First-principles data

a learned potential predicts that glassy Si–Ta–Al–O–N (26.9 at.% Si, 6.9 at.% Ta, 2.5 at.% Al, 41.4 at.% O and 22.3 at.% N) has a density of 3.748 g/cm³, a number density of 74.093 atoms/nm³ and a mean coordination of the cations of 4.188.